Calculated properties

formula, symmetry, theory, result
Sr2HfTiO6, I4/m, r²SCAN, volume of the conventional unit cell 255.5 Å³; number of formula units Z 2
BaPbTi2O6, Pm, PET-OMat-S+D3(BJ) (machine-learned potential), volume of the conventional unit cell 128.5 Å³; number of atoms in the cell 10; volume per atom 12.85 Å³
rock salt lead selenide, -, GGA-PBEsol, volume of the conventional unit cell (Z = 4) 226.3 Å³
tetragonal Rh2MnSb, -, GGA-PBE, volume of the conventional unit cell 124.1 Å³; number of formula units Z 2
full-Heusler LiPd2Ge, -, PET-OMAD-S (machine-learned potential), volume of the conventional unit cell (Z = 4) 213.8 Å³; volume per atom 13.36 Å³
Ca2Os2Ge2C, C2/m, PET-OMat-S (machine-learned potential), volume of the conventional unit cell (14 atoms) 258.3 Å³; volume per atom 18.45 Å³
Cu3Au-type Pt3Cd, -, HISS, volume of the conventional unit cell (Z = 1) 63.36 Å³
rock-salt TiN, Fm-3m, SCAN, volume of the conventional unit cell (Z = 4) 75.36 Å³